{"formula": "orthorhombic CsAg2CdF5", "sg": "Immm", "xc": "HSE06", "strong-absorption edge at α = 10 × 10⁴ cm⁻¹ [eV]": 6.019, "power reflection coefficient at 589 nm [%]": 5.372, "index of refraction at 589 nm": 1.603, "optical constant k at λ = 589 nm": 0.000, "index of refraction at 193 nm": 1.800, "optical constant k at λ = 193 nm": 0.229}
{"formula": "CrSn2O6", "sg": "P42/mnm", "xc": "r2SCAN", "strong-absorption edge at α = 10 × 10⁴ cm⁻¹ [eV]": 1.496, "index of refraction at 589 nm": 1.989, "index of refraction at 193 nm": 1.958, "optical constant k at λ = 193 nm": 1.164}
{"formula": "AlGaTe3", "sg": "Pmm2", "case": "2 + 2 superlattice", "xc": "PBEsol", "strong-absorption edge at α = 10 × 10⁴ cm⁻¹ [eV]": 2.337, "power reflection coefficient at 589 nm [%]": 31.41, "index of refraction at 589 nm": 3.525, "optical constant k at λ = 589 nm": 0.286, "index of refraction at 193 nm": 1.236, "optical constant k at λ = 193 nm": 2.220}
{"formula": "B4BiAsSb2", "sg": "Amm2", "case": "-0.8% biaxial strain in the (001) plane", "xc": "GW (G0W0@HSE06)", "strong-absorption edge at α = 10 × 10⁴ cm⁻¹ [eV]": 3.210, "power reflection coefficient at 589 nm [%]": 30.89, "index of refraction at 589 nm": 3.502, "optical constant k at λ = 589 nm": 0.044, "index of refraction at 193 nm": 2.259, "optical constant k at λ = 193 nm": 3.298}
{"formula": "tetragonal perovskite strontium tin oxide", "case": "-3.6% strain applied along the [110] axis", "xc": "HSE06", "remark": "doubtful: the k-mesh, or the interpolation on it, may be too coarse", "strong-absorption edge at α = 10 × 10⁴ cm⁻¹ [eV]": 5.358}
{"formula": "tetragonal AgCuIn2S4", "sg": "I-42m", "case": "under +2.25% shear between [001] and [110]", "xc": "r2SCAN", "strong-absorption edge at α = 10 × 10⁴ cm⁻¹ [eV]": 1.958, "power reflection coefficient at 589 nm [%]": 24.35, "index of refraction at 589 nm": 2.802, "optical constant k at λ = 589 nm": 0.600, "index of refraction at 193 nm": 2.312, "optical constant k at λ = 193 nm": 1.682}
{"formula": "tetragonal KSrSb", "sg": "P4/nmm", "case": "lattice fixed to that of KCaSb", "xc": "MVS", "strong-absorption edge at α = 10 × 10⁴ cm⁻¹ [eV]": 2.790, "power reflection coefficient at 589 nm [%]": 21.53, "index of refraction at 589 nm": 2.730, "optical constant k at λ = 589 nm": 0.041, "index of refraction at 193 nm": 1.040, "optical constant k at λ = 193 nm": 1.236}
{"formula": "monoclinic Y2ZnSnO6", "sg": "C2/m", "xc": "r2SCAN", "strong-absorption edge at α = 10 × 10⁴ cm⁻¹ [eV]": 5.009, "power reflection coefficient at 589 nm [%]": 12.13, "index of refraction at 589 nm": 2.069, "optical constant k at λ = 589 nm": 0.000, "index of refraction at 193 nm": 2.701, "optical constant k at λ = 193 nm": 0.834}